DFT results

Q: What does DFT (r2SCAN) give for PmZnSbO (#129) (remark: 4f moments left out)?
A: The total magnetic moment per formula unit is 0.00 μB.